Zr₂Te₃ in C2/m by HSE => calculated band gap with SOC 0.00 eV
TaMnB3 in Cmcm by r²SCAN => calculated band gap with SOC 0.00 eV
FrHg3F9 in P6/mmm by HSE => calculated band gap with SOC 0.00 eV
ZrTa₄ in I4/m by r²SCAN => calculated band gap with SOC 0.00 eV